Simulation summary

Be$_4$Si$_3$CN$_8$ in #5, -3.6% [001] uniaxial strain by PET-OMAD-S (machine-learned potential) => ΔE vs. the undeformed cell 16.02 meV/atom, σ (uniaxial, tension positive) -17.97 GPa
Zr$_{0.7}$Al$_{0.3}$O$_{1.85}$ gate dielectric on Ge by dielectric-dependent PBE0 (remark: a learned potential made the glass; this method failed its lab check) => calculated E$_g$ (insulator) 6.030 eV
SrAlAs in Pnma by r2SCAN+rVV10 => average QTAIM atomic volume of Sr 19.7 Å3, average QTAIM atomic volume of Al 19.1 Å3, average QTAIM atomic volume of As 39.0 Å3
Rb3GdSc2O6 in P63/mcm by an estimate of Ce³⁺'s light (r2SCAN+U ΔSCF and a learned potential's force constants, scaled to measurement) => estimated Ce³⁺ 5d–4f photoluminescence (PL) energy 1.71 eV
ZrSiC$_2$ in #186, (0001) plane strained biaxially by -1.5% by vdW-DF2 => average volume per atom 14 Å^3/atom
Na$_2$NiSi$_4$O$_{10}$ in #2 by r2SCAN+U shifted to the HSE06 gap => energy at which direct absorption first reaches 1 per micrometre 5.83 eV, calculated energy difference ΔE (absorption onset minus band gap) 1.00 eV, energy at which direct absorption first reaches 10 per micrometre 6.95 eV, direct optical absorption coefficient α at λ = 589 nm 0.00 per μm, limiting efficiency of a 0.5-micrometre-thick solar cell based on the direct absorption spectrum 0.0 %
RbZnBP$_2$O$_8$ in #2 by r2SCAN => 1D u$_{rms}$(Rb) at 298 K 0.166 angstrom, 1D u$_{rms}$(Zn) at 298 K 0.106 angstrom, 1D u$_{rms}$(B) at 298 K 0.095 angstrom, 1D u$_{rms}$(P) at 298 K 0.092 angstrom, 1D u$_{rms}$(O) at 298 K 0.116 angstrom
Sc$_2$Zr$_2$BiSb in #107 by r2SCAN => Bi 6p PDOS per atom integrated over occupied states 3.9, DOS-weighted average of E − E$_F$ over occupied Bi 6p states -3.32 eV, Sb 5s PDOS per atom integrated over occupied states 1.5, DOS-weighted average of E − E$_F$ over occupied Sb 5s states -10.13 eV, Sb 5p PDOS per atom integrated over occupied states 3.9, DOS-weighted average of E − E$_F$ over occupied Sb 5p states -3.43 eV
YZnSn in #194, neutral vacant yttrium site, Wyckoff position 2b (0, 0, 0.25), in the Y-rich limit by r2SCAN => formation enthalpy 2.8 eV
chalcopyrite beryllium silicon nitride in #122, nitrogen-site carbon by r2SCAN with HSE06 band edges => ZPL of the conduction-band-to-defect transition (initial charge state 0) 2.57 eV, structural relaxation energy after a defect of charge 0 captures an electron 0.82 eV, average phonon energy for electron capture in charge state 0 97 meV, HR factor S, lower limit (e⁻ capture, charge state 0) 8.4, classical barrier for nonradiative electron capture in the 0 charge state 0.93 eV, peak emission energy E$_{em}$ for electron capture at charge 0 (if radiative) 1.74 eV
Ti$_2$Ni$_3$Rh$_3$ in #47 by r2SCAN with spin–orbit coupling => spin magnetisation 0.21 T
TiMnRuIr in #216 by r2SCAN => unscreened Drude plasma energy 3.86 eV, lowest plasmon energy 10.79 eV, α$_s$ (opaque sample) 42 %, VLT (10 nm film) 12 %, interband ε$_2$ averaged over 800–2500 nm 28
Rb2Pa(PO4)2 in P-3 by r2SCAN => n-type DOS effective mass 8.7 m_0, effective conduction band density of states (300 K) 6.4e+20 cm⁻³, gap to the next-higher conduction band in the same spin channel 0.00 eV, energy separation to the opposite-spin conduction band minimum 0.23 eV, m$_h$* (DOS) 27 m_0, hole effective density of states (Nv) at room temperature 3.6e+21 cm⁻³
Au$_3$Zn on a HfO$_2$ substrate by r2SCAN with HSE06 band edges (remark: a learned potential made the glass; doubtful) => Schottky barrier to the valence band 3.444 eV
Co$_3$PdPt$_4$ in #65 by r2SCAN => Co 3d PDOS per atom integrated over occupied states 7.6, DOS-weighted average of E − E$_F$ over occupied Co 3d states -2.69 eV, Pd 4d PDOS per atom integrated over occupied states 9.3, DOS-weighted average of E − E$_F$ over occupied Pd 4d states -3.21 eV, Pt 5d PDOS per atom integrated over occupied states 9.0, DOS-weighted average of E − E$_F$ over occupied Pt 5d states -3.54 eV
ML PbI$_2$/PtTe$_2$ interface by r2SCAN+rVV10 => unrelaxed interfacial cleavage energy 0.190 J/m², interfacial spacing 3.696 angstrom, work function Φ of the contact 4.379 eV, vacuum level shift on adding the 2D layer -0.083 eV